With Boltzmann equation in r²SCAN, with Mg's mass set to 6, we obtain for T2-MgAl$_{2}$C$_{2}$ (temperature: 300, grain: 20, mass of: Mg, mass: 6.0) an orientationally averaged lattice thermal conductivity κ$_{lat}$ with boundary scattering in 20 nm grains and the mass of one element changed (r²SCAN-BTE, T = 300 K) of 9.01 W m-1 K-1.